Q: What does DFT (r2SCAN) give for the (110) surface of GaPO4 [C2221] (ending in GaO over O)?
A: The outward relaxation of surface Ga atoms relative to the slab center is -1.36 angstrom and the outward relaxation of surface O atoms relative to the slab center is -1.17 angstrom.

Q: What does HSE06 with spin–orbit coupling give for free carriers (electrons) in Bi$_3$InSe$_6$ [R3m, No. 160]?
A: The Seebeck coefficient α for a doping density of 1e+18/cm³ at 600 K is -263 uV/K, the Seebeck coefficient α for a doping density of 1e+19/cm³ at 600 K is -194 uV/K and the Seebeck coefficient α for a doping density of 1e+20/cm³ at 600 K is -52 uV/K.

Q: What does DFT (r2SCAN) give for BaPtGa4 [Cmcm]?
A: The 5d-projected local density of states at the Fermi level per eV per barium atom is 0.35, the 5d-projected local density of states at the Fermi level per eV per platinum atom is 0.18, the 4s-projected local density of states at the Fermi level per eV per gallium atom is 0.052 and the 4p-projected local density of states at the Fermi level per eV per gallium atom is 0.28.

Q: What does r2SCAN+rVV10 give for BiSbP [P-1, No. 2]?
A: The bulk resistivity times mean free path along the axis where the product is largest is 91.3 ×10⁻¹⁶ Ω m².

Task: estimate the PBEsol+DMFT result for Ti$_6$Nb$_3$FeCo$_2$ [Cmmm, No. 65].
Answer: maximum PM-phase persistent d-shell moment 0.290 Bohr magnetons, largest equal-time local magnetic moment of any d shell 1.756 Bohr magnetons and quasiparticle mass renormalization 1.306

Q: What does r2SCAN+rVV10, against HSE06's band edges give for the bromine interstitial ($\mathrm{Br_{i}}$) in Zn$_2$Sn$_2$SbP$_3$ [C2, No. 5]?
A: The position of the defect's donor level below E$_{CBM}$ is 0.45 eV and the min(E$_T$ − E$_V$, E$_C$ − E$_T$) for the deepest defect level is 0.45 eV.

Task: estimate the linear response in r2SCAN result for La4P2Cl3 [P-3m1].
Answer: electron-phonon mass enhancement parameter λ 0.49

Task: estimate the r2SCAN+rVV10 result for KGaThBr$_6$ [P-31c, No. 163].
Answer: V$_{zz}$(Br) -7.36 ×10²¹ V/m², η$_Q$(Br) 0.44, abs(C$_Q$) for Br 54.9 MHz and highest ν$_{NQR}$(Br) 28.3 MHz

Q: What does DFT (r2SCAN) give for Y2Cu2Ag [P4/mbm]?
A: The unscreened free-carrier plasma energy ħω_p is 4.18 eV, the lowest-energy plasmon is 11.84 eV, the localized surface plasmon resonance quality factor −ε$_1$/ε$_2$ at 633 nm is 0.83, the solar energy absorption of an opaque layer is 36 %, the daylight transmission at 10 nm thickness is 46 % and the spectral width of the indefinite-permittivity range is 0.00 eV.

Q: What does DFT (PBEsol) give for V$_{12}$AuGa$_3$ [Pmmm, No. 47]?
A: The magnetic moment is 0.00 Bohr magnetons per atom.

Q: What does DFT (r2SCAN) give for TiTe (titanium monotelluride) [P-6m2, No. 187]?
A: The D(E$_F$) is 0.25 per eV per atom.

Q: What does DFT (r2SCAN) give for ScHfAg4 [P4/mmm]?
A: The scandium 3d occupation number per atom is 1.9, the normalized first moment of the occupied Sc 3d projected density of states about E$_F$ is -2.07 eV, the hafnium 5d occupation number per atom is 3.2, the normalized first moment of the occupied Hf 5d projected density of states about E$_F$ is -2.32 eV, the silver 4d occupation number per atom is 9.7 and the normalized first moment of the occupied Ag 4d projected density of states about E$_F$ is -5.43 eV.

Q: What does DFT (r2SCAN) give for BaSrPdF$_6$ [Aea2, No. 41]?
A: The barium 5p occupation number per atom is 5.9, the occupied Ba 5p band center relative to the valence band maximum is -10.67 eV, the palladium 4d occupation number per atom is 8.4, the occupied Pd 4d band center relative to the valence band maximum is -1.17 eV, the fluorine 2p occupation number per atom is 5.7 and the occupied F 2p band center relative to the valence band maximum is -3.80 eV.

Task: estimate the DFT (r2SCAN) result for SrCaScN2 [P3m1] (spin-orbit: if heavy).
Answer: electrical resistivity of a square nanowire 8 nm wide at room temperature (r2SCAN, with any SOC correction) 24.1 μΩ·cm

Task: estimate the hybrid DFT (HSE06) result for Ca3P6O6N8 [P-3].
Answer: theoretical band gap 5.77 eV

Q: What does DFT (r2SCAN) give for Pd8Zn2Si [Immm]?
A: The CIELAB lightness L* is 82, the CIE a* is 0.00, the b* coordinate in CIELAB colour space is 5 and the chroma (C*$_{ab}$) is 5.

Q: What does DFT-LDA give for Ag$_3$AsS$_3$Te [R3m, No. 160] (remark: doubtful: it includes the strain energy of another functional's geometry)?
A: The formation energy per atom is 0.14 eV atom⁻¹.

Q: What does r2SCAN+U give for CoMnSeO$_6$ [C2/c, No. 15]?
A: The shear modulus is 86.1 GPa, the Young's modulus is 223 GPa, the Poisson's ratio is 0.29, the crystal density is 5.59 g/cm3, the B is 170 GPa and the A^U is 1.4.

Q: What does DFT (r2SCAN) give for Pt$_3$BiSbSe$_2$ [C2/m, No. 12]?
A: The D(E$_F$) with spin-orbit interaction is 0.31 per eV per atom.

Task: estimate the r2SCAN+rVV10 result for La$_6$Ge$_2$SeS$_3$ [C2/m, No. 12].
Answer: lanthanum 5d occupation number per atom 2.0, lanthanum 4f occupation number per atom 0.2, normalized first moment of the occupied La 4f projected density of states about E$_F$ -2.12 eV, germanium 4s occupation number per atom 1.3, normalized first moment of the occupied Ge 4s projected density of states about E$_F$ -7.56 eV and germanium 4p occupation number per atom 3.0

Task: estimate the DFT (r2SCAN) result for Y$_5$Pd$_4$Al [P4/mmm, No. 123].
Answer: average atomic basin volume of yttrium from Bader analysis 15.9 Å^3, average atomic basin volume of palladium from Bader analysis 27.5 Å^3 and average atomic basin volume of aluminum from Bader analysis 29.1 Å^3

Task: estimate the DFT (r2SCAN) result for MgZr$_2$S$_4$ [P2/m, No. 10].
Answer: dip position in the reflection spectrum 630 nm and reflectivity at the dip wavelength 9 %

Task: estimate the hybrid DFT (HSE06) result for C on N's site in Ca3BN3 [P4/mmm] (site 2g at 0 0 0.33).
Answer: (0/−) CTL above the VBM 0.05 eV and (0/−) CTL below the CBM 1.28 eV

Q: What does r2SCAN+rVV10 give for AmIF [P4/nmm, No. 129]?
A: The separation of the two highest valence bands in the VBM spin channel is 0.00 eV.